Calculated properties

HfNb2Mo (Immm)
functional: r²SCAN
mass per unit volume: 10.48 g cm⁻³
decomposition energy ΔE_d (compound minus competing phases): 20 meV/atom
cohesive energy E_c: 6.27 eV/atom
DOS at E_F: 1.02 per eV per atom

Ba3Sr2 (P21/m)
functional: r²SCAN
mass per unit volume: 3.08 g cm⁻³

NbO(PO4) (niobium oxyphosphate) (Cmc21)
functional: r²SCAN
mass per unit volume: 3.25 g cm⁻³
cohesive energy E_c: 6.13 eV/atom

Sr2CuCoN2 (Pmmm)
functional: r²SCAN
mass per unit volume: 5.27 g cm⁻³
decomposition energy ΔE_d (compound minus competing phases): 24 meV/atom
cohesive energy E_c: 4.18 eV/atom
DOS at E_F: 0.04 per eV per atom

Ag4NiZn3 (P4/mmm)
functional: r²SCAN
mass per unit volume: 9.490 g cm⁻³
nearest-neighbor distance averaged over all atoms: 2.676 Å
lattice parameter a: 3.121 Å
lattice parameter c: 12.33 Å
average Ag-site bond length (14 nearest neighbors): 2.871 Å

Mn5Al (Cmmm), without spin polarization
functional: r²SCAN
mass per unit volume: 7.67 g cm⁻³
cohesive energy E_c: 2.96 eV/atom
DOS at E_F: 1.495 per eV per atom

Fe3MoO6 (P-1)
functional: r2SCAN+U
mass per unit volume: 5.61 g cm⁻³
decomposition energy ΔE_d (compound minus competing phases): 27 meV/atom

amorphous tantalum silicon niobium oxide (Ta0.8Si0.15Nb0.05O2.425)
functional: r2SCAN+rVV10
remark: a learned potential made the glass
mass density ρ_m: 6.486 g cm⁻³
Young's modulus: 86.164 GPa
average cation coordination number: 5.301
bond length averaged over all bonds: 1.909 Å
formation energy per atom: -2.998 eV/atom